formula	symmetry	functional	remark	result
cubic perovskite RbZnF₃	-	r2SCAN	-	unit cell volume 69.28 Å³; number of atoms in the cell 5
TiNiCo₂	P4/mmm, #123	r2SCAN	doubtful	unit cell volume 46.28 Å³; number of formula units Z 1
Au₂Al₂Se₃Te	C2, #5	r²SCAN+D3(BJ)	-	unit cell volume 401.6 Å³; number of formula units Z 2; volume per atom 25.10 Å³
V₄MoAl	P4/mmm, #123	MACE-MPA-0 (machine-learned potential)	-	unit cell volume (6 atoms) 83.84 Å³
CsMnHfAsS₂	Cmcm, #63	HSE06	-	unit cell volume (24 atoms) 639.4 Å³
CsB3H	I4/mmm	r²SCAN+rVV10	-	unit cell volume 295.0 Å³; number of formula units Z 4
SnSi2C3	I-4m2	LDA	-	unit cell volume (12 atoms) 139.6 Å³; volume per atom 11.63 Å³
Y₃Rh₂ZnIn₃	P-62m, #189	PET-OMAD-S (machine-learned potential)	-	unit cell volume 186.9 Å³; number of atoms in the cell 9